Simulation summary

Task: estimate the r2SCAN+rVV10 result for FrIBr2 in R-3m.
Answer: atomic volume 40 A^3/atom

Q: What does r2SCAN with HSE06 band edges give for a vacancy on the Nb sublattice (V_Nb) in monoclinic AlNbO₄ in C2/m, no. 12?
A: The number of unpaired electrons (q = -5) is 0.00.

Q: What does r²SCAN give for AsP₄Sc₅ in I4/m, no. 87?
A: The ⟨ε_2^inter⟩ (800–2500 nm) is 7.9.

Q: What does r²SCAN give for Gd₂O₇Si₂ in P2₁/c, no. 14?
A: The elastic stiffness constant C11 is 271 GPa, the elastic stiffness constant C12 is 52.6 GPa, the elastic stiffness constant C13 is 55.6 GPa, the elastic stiffness constant C22 is 197 GPa, the elastic stiffness constant C23 is 65.4 GPa and the elastic stiffness constant C33 is 233 GPa.